r²SCAN predicts that Y2Ag2In3 in C2/m, No. 12 has an interband part of Im ε(ω) at a photon energy of 3 eV of 12 and an interband part of Im ε(ω) at a photon energy of 5 eV of 6.5.

r2SCAN+rVV10 gives ordered Cs0.6Na0.4Br in Immm, No. 71 a density-of-states mass of conduction electrons of 0.37 mₑ, an effective density of states in the conduction band at 300 K of 5.7e+18 cm⁻³, an energy of the next conduction band above the lowest one of 0.63 eV, a hole effective mass mh* of 3.1 mₑ, a valence-band density-of-states effective mass of 2.7 mₑ and a valence-band effective DOS at 300 K of 1.1e+20 cm⁻³.